r2SCAN gives a neutral Pd vacancy (site 3 of 3) in Pd5Sn (Cmmm) (36-atom cell) an average nearest-neighbor outward relaxation at the defect site of -0.041 Å and a maximum change in position of a host atom of 0.177 Å.
r2SCAN+rVV10 predicts that orthorhombic InAlSe3 (indium aluminum selenide) (Cmc21) has an a-axis electron effective mass of 0.20 m_e, an electron effective mass along b of 0.24 m_e and a me* along c of 0.28 m_e.
r2SCAN+rVV10 gives orthorhombic Ga7CoN8 (gallium cobalt nitride) (Fmmm) (close pair) a theoretical width of the largest electronic gap close to EF of 1.011 eV and a theoretical E_LUMO − E_HOMO of 1.011 eV.
r2SCAN gives Zr8CN2 (C2/m) a volume per atom of 18 Å³ per atom.
r2SCAN+rVV10 with HSE06 band edges gives a film of La2TiO5(100) on tetragonal BaTiO3(100), lattice match 3 an Ev(La2TiO5) - Ev(BaTiO3) of 0.383 eV and an Ec(La2TiO5) - Ec(BaTiO3) of 2.19 eV.
r2SCAN predicts that tetragonal intermetallic CrMn2Co (P4/mmm) has a net magnetization of 1.3 Bohr magnetons per atom.
r2SCAN gives foordite tin niobate (at 300 K) a wavenumber below which vibrational modes carry 50% of the heat current of 57 1/cm and a wavenumber below which vibrational modes carry 90% of the heat current of 343 1/cm.
r2SCAN+rVV10 gives monoclinic C3H5N13O2 (C2/c) a C 2p electron count per atom (filled states) of 1.9, a barycentre of the filled part of the C 2p band referenced to the valence band edge Ev of -5.85 eV, a H 1s electron count per atom (filled states) of 0.4, a barycentre of the filled part of the H 1s band referenced to the valence band edge Ev of -8.21 eV, an O 2p electron count per atom (filled states) of 4.5 and a barycentre of the filled part of the O 2p band referenced to the valence band edge Ev of -3.86 eV.
r2SCAN gives Zr6MoSb2 (P-62m) (remark: metallic, and in good metals electrons carry most of the heat) a bulk/shear modulus ratio of 2.31, a longitudinal sound velocity of 4.95 km/s, a shear wave velocity of 2.59 km/s, a vm of 2.90 km/s, a Debye characteristic temperature of 308 K and a lower limit of lattice thermal conductivity of 0.72 W/(m K).
r2SCAN+rVV10 predicts that melt-quenched amorphous La2O3–SrO (40.8 mol% La2O3, 59.2 mol% SrO) (remark: a learned potential made the glass) has a density of 5.411 g/cc, a modulus of elasticity in tension of 58.5 GPa, a mean number of nearest neighbours around a cation of 5.68, an avg. bond length of 2.458 Å and a formation energy E_f of -3.34 eV per atom.
r2SCAN gives an Y2C contact to β-Ga2O3(001) an interface energy E_int of -5.92 J/m^2.
WC gives a V_Ga (q = 0) center (site 4 of 4) in triclinic Al3Ga4AsSb6 (P1) (42-atom cell) (remark: doubtful) a net magnetic moment of the simulation cell (spin only) of 1.004 μ_B and a largest local magnetic moment (spin contribution) of 0.092 μ_B.